DFT results

## water [Cmc21]
HSE06 with spin-orbit coupling results
Rashba character of the spin texture around the conduction band minimum in HSE06: 0.00 %